Computed values

In₃AuSc₆ (P2₁/m); r2SCAN; number of electrons in occupied 3d states per Sc atom 1.9; normalized first moment of the occupied Sc 3d projected density of states about EF -1.47 eV; number of electrons in occupied 5d states per Au atom 9.5; normalized first moment of the occupied Au 5d projected density of states about EF -5.24 eV; number of electrons in occupied 5s states per In atom 1.2; normalized first moment of the occupied In 5s projected density of states about EF -5.94 eV